First-principles data

compound, space group, method, unit-cell volume [Å³], number of atoms in the cell
Ti3Rh2Pt, Cmmm, r2SCAN, 179.5, 12
CuInZrS3, Cmcm, r2SCAN, 506.9, 24